DFT results

compound & space group & system & method & remark & ΔE vs. P3m1 order [meV per atom] \\
\hline
Mo1 N2 Ta3 & P-3m1 & P-3m1 configuration, 25% heteroatomic pairs & GAM & doubtful: it includes the strain energy of another functional's geometry & 0.839 \\